Computed values

Calculations on Ca4Y2Th2Te11 [P-3m1, no. 164] (species: O2) with r2SCAN+rVV10 yield a negative of the reaction energy for O2 uptake of 9.65 eV per molecule and a first-step O2 uptake by mass of 0.7 %. With r2SCAN+rVV10, we obtain for AuPSe4 [P4_2/mcm, no. 132] (remark: the crystal is unstable) a negative of the reaction energy for O2 uptake of 6.10 eV per molecule. Calculations on roquesite (copper indium disulfide) with r2SCAN+rVV10 yield a negative of the reaction energy for O2 uptake of 4.09 eV per molecule and a first-step O2 uptake by mass of 1.5 %.